First-principles data

When Ca4DyO5 (calcium dysprosium oxide) in I4/m is calculated with DFT-HSE06 (remark: 4f moments left out), the magnetic moment is 0.0 μB per atom.